Calculated properties

When 4H-aluminum nitride (#186) is calculated with r2SCAN, Reuss's bound at 300 K, the Reuss bulk modulus at 300 K by r2SCAN is 204.6 GPa. Measurements on AlN (wurtzite, P63mc) find a bulk modulus of 209.5 GPa (derived from measured elastic constants).
We ran r2SCAN+rVV10 on PuHBr4 (P-1) and found that its electron mass (at 16° from the normal to the ac plane) is 3.9 m_e and its electron mass (at 16° from a) is 21 m_e.
When NbPt3 (I4/mmm) is calculated with optB88-vdW, the density of states within about 0.2 eV of the Fermi level is 0.549 states/eV per atom and the mean Fermi velocity is 4.477 10⁵ m/s.
We ran DFT-r2SCAN on Gd2TiO5 (#14) (at 600 K) and found that its frequency below which heat is carried (50%) is 41 cm-1 and its frequency below which heat is carried (90%) is 223 cm-1.
We ran r2SCAN with HSE06 band edges on Li on Sr's site in SrSiO3 (P-1) (site 2i at 0.41 0.77 0.35) (remark: further charges may be stable) and found that its zero phonon line (electron capture at charge 0) is 4.58 eV, its relaxation energy (electron capture at charge 0) is 1.30 eV, its mean phonon energy (electron capture at charge 0) is 71 meV, its lower bound on the Huang Rhys factor (electron capture at charge 0) is 18.4, its classical barrier to nonradiative capture (electron capture at charge 0) is 2.06 eV and its emission peak if radiative (electron capture at charge 0) is 3.28 eV.
When Gd2MoO6 (#121) is calculated with DFT-r2SCAN, the energy above hull is 77 meV/atom, the cohesive energy is 6.48 eV/atom and the density is 6.33 g/cm³.
We ran DFT-r2SCAN on Pd2P2O7 (C2/c) (at 300 K) and found that its frequency below which heat is carried in 100 nm grains (50%) is 63 cm-1 and its frequency below which heat is carried in 100 nm grains (90%) is 183 cm-1.
When MgIrB (#62) is calculated with r2SCAN+rVV10, the volume is 12.4 Å³/atom.